DFT results

With MACE-MPA-0 (machine-learned potential), we obtain for Mg3RhAg2 (space group P-3m1) a volume of the conventional unit cell (Z = 2) of 206.4 Å³.
With EAM (force field), we obtain for WMo6 (space group Fmmm) a volume of the conventional unit cell (28 atoms) of 439.2 Å³.
Calculations on Ba3CrS5 (space group P63/mcm) with PBE yield a volume of the conventional unit cell (Z = 2) of 450.9 Å³.
With PBEsol, we obtain for ordered PtGe0.5Si0.5 (space group P21/m) a volume of the conventional unit cell (8 atoms) of 124.7 Å³.
With PBEsol, we obtain for Ti6MoW3Rh2 (space group I4mm) a volume of the conventional unit cell of 361.8 Å³, a number of atoms in the cell of 24 and a volume per atom of 15.08 Å³.
With r2SCAN, we obtain for BaSnO2 (space group P21/c) a volume of the conventional unit cell (Z = 4) of 316.8 Å³.
Calculations on Ag2P3 (space group C2/m) with r2SCAN yield a volume of the conventional unit cell (20 atoms) of 391.4 Å³.
Calculations on SrInGaO4 (space group Pmn21) with r2SCAN yield a volume of the conventional unit cell of 338.5 Å³ and a number of formula units Z of 4.